GdAl3 (P63/mmc, No. 194) by r2SCAN meta-GGA => unit cell volume 159.3 Å³, number of formula units Z 2, volume per atom 19.91 Å³
magnesium boronitride (P4/mmm, No. 123) by r2SCAN meta-GGA => cell volume V 74.62 Å³, number of formula units Z 1
InAlSe3 (R3c, No. 161) by DFT (PBE) => unit cell volume (hexagonal axes) 708.7 Å³, number of atoms in the cell 30
ScInN2 (R-3m) by r2SCAN meta-GGA => cell volume (hexagonal axes) 144.9 Å³, number of formula units Z 3
Pb3ZnSeTe3 (Pm, No. 6) by DFT-LDA => cell volume 262.5 Å³, number of formula units Z 1
PdSeS (P212121) by optB86b-vdW => cell volume (12 atoms) 244.7 Å³
SrLuMgZr2N5 (R3m, No. 160) by r2SCAN meta-GGA => unit cell volume (hexagonal axes, Z = 3) 392.4 Å³, volume per atom 13.08 Å³
SbGaTe3 (P21/m, No. 11) by HSE06+D3 => unit cell volume (10 atoms) 336.2 Å³
Mn2Co3CuNi2 (Fmmm, No. 69) by BEEF-vdW (remark: doubtful) => conventional cell volume (32 atoms) 375.1 Å³
LiCu3Fe4O12 (Im-3, No. 204) by r2SCAN meta-GGA => unit cell volume 366.0 Å³, number of formula units Z 2
indium(II) telluride (I4/mcm, No. 140) by SevenNet-l3i5 (machine-learned potential) => volume of the conventional unit cell (16 atoms) 542.8 Å³
ScGe2BiSe5 (R3m, No. 160) by optPBE-vdW => conventional cell volume (hexagonal axes, Z = 3) 724.0 Å³
BaCrRuH6 (Cc, No. 9) by r2SCAN meta-GGA => cell volume 424.1 Å³, number of formula units Z 4, volume per atom 11.78 Å³
KYCu2P2 (P63/mmc, No. 194) by HSE06 hybrid DFT => cell volume V (Z = 2) 244.4 Å³
trifluoramine (Pa-3, No. 205) by r²SCAN+rVV10 => volume of the conventional unit cell (Z = 8) 437.4 Å³, volume per atom 13.67 Å³
In3AlN4 (Amm2) by PET-OMat-S+D3(BJ) (machine-learned potential) => cell volume 228.7 Å³, number of formula units Z 2, volume per atom 14.29 Å³
Ga2Al4SbAs5 (P3m1, No. 156) by PET-OMat-S (machine-learned potential) => unit cell volume (Z = 1) 296.4 Å³
SrAl2Si2O8 (P-3c1) by r2SCAN meta-GGA => unit cell volume 355.7 Å³, number of atoms in the cell 26
delafossite ScCuO2 (R-3m, No. 166) by DFT (PBEsol) => volume of the unit cell (hexagonal axes) 150.3 Å³, number of atoms in the cell 12, volume per atom 12.52 Å³
In3GaP3As (Amm2, No. 38) by DFT (PBEsol) => volume of the unit cell 394.8 Å³, number of atoms in the cell 16, volume per atom 24.67 Å³
CuZnAlTe3 (Cm) by r²SCAN+rVV10 => cell volume V (Z = 2) 328.9 Å³, volume per atom 27.41 Å³
ordered PtIn0.5Ga0.5 (P4/mmm, No. 123) by r²SCAN+SOC => unit cell volume (4 atoms) 64.97 Å³, volume per atom 16.24 Å³
TbTiTaN4 (P4/nmm, No. 129) by r2SCAN meta-GGA => unit cell volume (14 atoms) 172.1 Å³, volume per atom 12.29 Å³
Co3MnO8 (R-3m, No. 166) by r²SCAN+U+rVV10 => unit-cell volume (hexagonal axes, Z = 3) 362.2 Å³